Simulation summary

Formula, Space group, Case, Method, Result
MgY3N, Pm-3m, -, LDA, volume 21.8 Å³ per atom
Mg4CdS5, I-4m2, Mg on Cd's site, DD-RSH-CAM, transition level above valence band (+2/0) 0.63 eV; transition level below conduction band (+2/0) 4.09 eV
La-Mg-In compound La6MgIn5, Cmmm, -, r2SCAN, wavelength (dip in reflectance) 620 nm; reflectance (dip in reflectance) 55 %
SiO2(001) (P4_12_12)/CaZn2P2(0001) (P-3m1) heterointerface, -, -, r2SCAN+rVV10 with HSE06 band edges, valence offset (film less substrate) -4.22 eV; conduction offset (film less substrate) 1.83 eV
C4H4Cl2HgN2, C2/c, -, MACE-MPA-0+D3(BJ) (machine-learned potential), formation energy -0.19 eV per atom
nickel tin phosphide Ni10Sn5P3, P-1, -, r2SCAN, elastic constant (C24) 3.3 GPa; elastic constant (C25) -0.3 GPa; elastic constant (C26) 7.4 GPa; elastic constant (C34) -0.3 GPa; elastic constant (C35) 3.0 GPa; elastic constant (C36) -6.2 GPa
magnesium iron iodide Mg2FeI6, C2/m, -, r2SCAN+U+rVV10 shifted to the HSE06 gap, refractive index at long wavelengths 2.09; electronic permittivity 4.39; refractive index at 589 nm 2.17; birefringence at long wavelengths 0.059; birefringence at 589 nm 0.073; Abbe number 20
NiAs-type TiS, -, -, LAK, density of states within about 0.2 eV of the Fermi level 0.644 states/eV per atom; mean Fermi velocity 2.634 10⁵ m/s
Cd2GeTe4, I-4, -, "MPB, on r2SCAN+rVV10 with the gap of HSE06", shortest wavelength at which a waveguide's dispersion is anomalous 1105 nm
Ag-Au compound AgAu5, Cm, -, r2SCAN, formation energy -0.02 eV per atom
potassium technetium oxide K5TcO6, C2/m, -, r2SCAN, mean Bader basin volume (K) 19.1 Å³; mean Bader basin volume (Tc) 8.6 Å³; mean Bader basin volume (O) 15.4 Å³
Sr2O(CN2), R-3m, -, r2SCAN, nearest neighbours (C–N) 1.23 Å; nearest neighbours (Sr–N) 2.58 Å; nearest neighbours (Sr–O) 2.64 Å